First-principles data

| Formula | Symmetry | System | Functional | Remark | Result | measured |
|---|---|---|---|---|---|---|
| Ru3Sm2Ge5 | Ibam | - | r2SCAN | - | hull distance 0.0 meV atom⁻¹; density of states at the Fermi energy 0.15 per eV per atom; bare electronic specific heat coefficient γ 3.5 mJ/(mol K²); mass density 8.99 g/cm^3 | - |
| Co16VY2 | R3m | - | r2SCAN | - | hull distance 10 meV atom⁻¹; energy of cohesion 4.73 eV/atom; density of states at the Fermi energy 0.91 per eV per atom; bare electronic specific heat coefficient γ 40.9 mJ/(mol K²); mass density 8.06 g/cm^3 | - |
| Ga6Ru5Mg | Immm | - | r2SCAN | - | hull distance 0.0 meV atom⁻¹; energy of cohesion 4.54 eV/atom; density of states at the Fermi energy 0.21 per eV per atom; bare electronic specific heat coefficient γ 5.9 mJ/(mol K²); mass density 9.45 g/cm^3 | - |
| V2Se3 | C2/m | - | PBEsol+DMFT | - | Sommerfeld coefficient γ 5.090 mJ/(mol K²) | - |
| Al6NiGe2 | P-62m | - | r2SCAN | - | hull distance 80 meV atom⁻¹; energy of cohesion 3.88 eV/atom; density of states at the Fermi energy 0.38 per eV per atom; bare electronic specific heat coefficient γ 7.92 mJ/(mol K²); mass density 4.25 g/cm^3 | - |
| Pt4RuLa7 | Cm | - | r2SCAN | - | hull distance 26 meV atom⁻¹; energy of cohesion 5.64 eV/atom; density of states at the Fermi energy 0.69 per eV per atom; bare electronic specific heat coefficient γ 19.6 mJ/(mol K²); mass density 8.81 g/cm^3; formation energy E_f calculated with spin–orbit coupling (SOC) -0.896 eV/atom | - |
| Fe6Ni5Pd | Cmmm | - | r2SCAN | - | hull distance 15 meV atom⁻¹; energy of cohesion 4.71 eV/atom; density of states at the Fermi energy 0.60 per eV per atom; bare electronic specific heat coefficient γ 17.0 mJ/(mol K²); mass density 8.78 g/cm^3 | - |
| Co3RhP | Pm-3m | - | PBEsol+DMFT | - | Sommerfeld coefficient γ 75.60 mJ/(mol K²) | - |
| FeNi7Rh2 | P-1 | - | r2SCAN | - | hull distance 16 meV atom⁻¹; energy of cohesion 4.85 eV/atom; density of states at the Fermi energy 0.88 per eV per atom; bare electronic specific heat coefficient γ 20.8 mJ/(mol K²); mass density 9.75 g/cm^3 | - |
| La4GeS3 | R-3m | - | r2SCAN+rVV10 | - | hull distance 54 meV atom⁻¹; energy of cohesion 5.86 eV/atom; density of states at the Fermi energy 0.32 per eV per atom; bare electronic specific heat coefficient γ 6.08 mJ/(mol K²); mass density 5.62 g/cm^3 | - |
| FeCuBaF7 | Cc | - | r2SCAN+U | - | Cv(50 K) 49 J/(mol K); Cv(100 K) 114 J/(mol K); Cv(200 K) 186 J/(mol K); Cv(298 K) 215 J/(mol K); Cv(600 K) 240 J/(mol K); Cv(1000 K) 246 J/(mol K) | - |
| Pd6Ca2P | R-3m | - | r2SCAN | - | hull distance 0.0 meV atom⁻¹; energy of cohesion 4.37 eV/atom; density of states at the Fermi energy 0.26 per eV per atom; bare electronic specific heat coefficient γ 5.58 mJ/(mol K²); mass density 7.99 g/cm^3 | - |
| MnF2 | Pbcn | - | r2SCAN+U | - | Cv(50 K) 12.9 J/(mol K); Cv(100 K) 33.9 J/(mol K); Cv(200 K) 57.3 J/(mol K); Cv(298 K) 65.7 J/(mol K); Cv(600 K) 72.3 J/(mol K); Cv(1000 K) 73.8 J/(mol K) | MnF2 (P42/mnm): heat capacity = 16.24 cal/(mol K) (298 K) |
| LuGd7O12 | I2_12_12_1 | - | r2SCAN | - | vibrational entropy S_vib at T = 50 K 36 J/(mol K); vibrational entropy S_vib at T = 100 K 126 J/(mol K); vibrational entropy S_vib at T = 200 K 312 J/(mol K); vibrational entropy S_vib at T = 298 K 464 J/(mol K); vibrational entropy S_vib at T = 600 K 780 J/(mol K); vibrational entropy S_vib at T = 1000 K 1026 J/(mol K) | - |
| Zn3Ir2Sc3 | P-62m | - | r2SCAN | - | hull distance 121 meV atom⁻¹; energy of cohesion 4.46 eV/atom; density of states at the Fermi energy 0.78 per eV per atom; bare electronic specific heat coefficient γ 14.64 mJ/(mol K²); mass density 8.37 g/cm^3; formation energy E_f calculated with spin–orbit coupling (SOC) -0.607 eV/atom | - |
| TiYGe | P4/nmm | - | r2SCAN | - | hull distance 0.0 meV atom⁻¹; energy of cohesion 5.04 eV/atom; density of states at the Fermi energy 0.37 per eV per atom; bare electronic specific heat coefficient γ 2.58 mJ/(mol K²); mass density 5.50 g/cm^3 | - |
| Ta2ZrC3 | Immm | - | r2SCAN | - | hull distance 11 meV atom⁻¹; energy of cohesion 8.22 eV/atom; density of states at the Fermi energy 0.27 per eV per atom; bare electronic specific heat coefficient γ 3.90 mJ/(mol K²); mass density 11.6 g/cm^3; formation energy E_f calculated with spin–orbit coupling (SOC) -0.811 eV/atom | - |
| HoS | Fm-3m | - | r2SCAN | - | hull distance 0.0 meV atom⁻¹; density of states at the Fermi energy 0.42 per eV per atom; bare electronic specific heat coefficient γ 1.96 mJ/(mol K²); mass density 7.99 g/cm^3 | - |
| amorphous Fe55Co22B13Mo10 | - | - | r2SCAN | a learned potential made the glass | phonon contribution to the entropy at room temperature 3.31 k_B per atom; ZPVE 43.5 meV atom⁻¹ | - |
| CeY3N4 | Cmmm | - | r2SCAN | - | hull distance 13 meV atom⁻¹; energy of cohesion 6.32 eV/atom; density of states at the Fermi energy 0.41 per eV per atom; bare electronic specific heat coefficient γ 7.68 mJ/(mol K²); mass density 6.37 g/cm^3 | - |
| Hf2TiWAlN5 | Imm2 | uniaxially strained by -2% along [010] | PBEsol+DMFT | - | Sommerfeld coefficient γ 8.10 mJ/(mol K²) | - |
| IrRh4La7 | Cm | - | r2SCAN | - | hull distance 24 meV atom⁻¹; energy of cohesion 5.41 eV/atom; density of states at the Fermi energy 0.60 per eV per atom; bare electronic specific heat coefficient γ 17.0 mJ/(mol K²); mass density 7.83 g/cm^3; formation energy E_f calculated with spin–orbit coupling (SOC) -0.701 eV/atom | - |
| amorphous Bi2O3-HfO2-Ta2O5 (molar ratio 46.8:38.7:14.5) | - | - | r2SCAN+rVV10 | a learned potential made the glass | phonon contribution to the entropy at room temperature 3.07 k_B per atom; ZPVE 57.6 meV atom⁻¹ | - |
| amorphous Ge19Te47Se34 | - | - | r2SCAN+rVV10 | a learned potential made the glass | phonon contribution to the entropy at room temperature 5.50 k_B per atom; ZPVE 22.5 meV atom⁻¹ | - |
| RhNiW | Amm2 | superlattice with 1/1 periodicity | PBEsol+DMFT | - | Sommerfeld coefficient γ 6.003 mJ/(mol K²) | - |
| Al2Cu3Ni | C2/m | - | PBEsol+DMFT | - | Sommerfeld coefficient γ 10.008 mJ/(mol K²) | - |
| TaHf2Si2 | P4/mbm | - | r2SCAN | - | hull distance 0.0 meV atom⁻¹; energy of cohesion 6.84 eV/atom; density of states at the Fermi energy 0.31 per eV per atom; bare electronic specific heat coefficient γ 3.70 mJ/(mol K²); mass density 11.54 g/cm^3; formation energy E_f calculated with spin–orbit coupling (SOC) -0.845 eV/atom | - |
| chalcopyrite SnMgP2 | - | - | PBEsol | - | lowest ω_opt(Γ) (< 0 if imaginary) 79.86 cm⁻¹; coefficient of linear expansion at room temperature averaged over the three principal axes 3.247 ppm/°C; Grüneisen constant γ at room temperature 0.398; CP(T = 300 K) 88.92 J/(mol K); third-law entropy at 298.15 K 115.72 J/(mol K) | - |
| VNbTaN3 | P3m1 | biaxial ε∥ = +0.5%, (0001) plane | PBEsol+DMFT | - | Sommerfeld coefficient γ 1.020 mJ/(mol K²) | - |
| Sc3Hf4N8 | C2/m | - | r2SCAN | - | hull distance 79 meV atom⁻¹; energy of cohesion 7.02 eV/atom; density of states at the Fermi energy 0.11 per eV per atom; bare electronic specific heat coefficient γ 3.8 mJ/(mol K²); mass density 8.77 g/cm^3; formation energy E_f calculated with spin–orbit coupling (SOC) -1.958 eV/atom | - |
| RhNiCu2 | C2/m | - | PBEsol+DMFT | - | Sommerfeld coefficient γ 20.168 mJ/(mol K²) | - |
| Ir2Ni3 | I4/mmm | - | PBEsol+DMFT | - | Sommerfeld coefficient γ 21.870 mJ/(mol K²) | - |